r2SCAN predicts that InGa3Al2Sb6 in Pmm2 (remark: without LO-TO splitting) has a highest-frequency Γ mode without LO–TO splitting of 325 cm-1.
r2SCAN gives MgPt6Sn in P4/mmm a ΔH_f of -0.52 eV atom⁻¹.
r2SCAN gives Ta2Cr3Si in R-3m a ΔH_f of -0.27 eV atom⁻¹.
HSE06 predicts that KCuMnSe3 in P21/m has a calculated bandgap of 0.00 eV.
r2SCAN gives CuMnCr4S8 in F-43m a plasma frequency of 1.53 eV, a root mean square (RMS) electron velocity on the Fermi surface of 2.07 ×10⁵ m/s, an interconnect figure of merit ρλ of 46.6 ×10⁻¹⁶ Ω m² and a current spin polarization of 100 %.
PBEsol + spin-orbit coupling gives Sn5Te6 in R-3m a ħω_p of 2.9 eV, a ⟨v_F²⟩^(1/2) of 0.49 ×10⁶ m/s, a DOS at E_F summed over both spin channels of 0.42 per eV per atom, a λ_ep of 0.49, a transport electron-phonon coupling constant of 0.52 and a phonon energy at 50% of the integrated transport EPC strength λ_tr of 7.8 meV.
OFR2 gives Cs2TaOBrF4 in I4mm a calculated E_g (direct) of 4.027 eV.
r2SCAN+rVV10 predicts that cubic ZnTe(110) on top of cubic PbSe(110) has a work of separation of 0.787 J/m², a shortest interatomic distance across the interface of 2.46 angstrom and an interface dipole of 0.622 eV.
r2SCAN with HSE06 band edges predicts that antisite sulfur on the zinc sublattice (SZn) in wurtzite ZnS (optimal growth conditions for forming the defect) has a formation energy in the +3 charge state with the Fermi level at the valence band maximum of 1.92 eV, a formation energy in the +2 charge state with the Fermi level at the valence band maximum of 1.54 eV, a formation energy in the +1 charge state with the Fermi level at the valence band maximum of 1.75 eV, a formation energy in the 0 charge state with the Fermi level at the valence band maximum of 2.40 eV, a formation energy in the -1 charge state with the Fermi level at the valence band maximum of 4.35 eV and a formation energy in the -2 charge state with the Fermi level at the valence band maximum of 6.51 eV.
r2SCAN+rVV10 with HSE06 band edges predicts that F-43m InAs(100) on F-43m GaSb(100), fit 2 has a band offset VBM(InAs) − VBM(GaSb) of -0.57 eV. Experiment gives the interface of GaSb with InAs a valence band offset of 0.51 eV (in size, (100) face, InAs grown on GaSb at about 500 C, optical).
PBEsol predicts that SnHgS2 in R3m has a B_0 of 42 GPa.
HSE06 predicts that fluorine replacing oxygen (FO) in α-CaSiO3 in C2/c (8f site at (0.15, 0.15, 0.19)) has a charge-state transition level (+1/−1) referenced to the VBM of 5.04 eV and a charge-state transition level (+1/−1) under the CBM of 1.50 eV.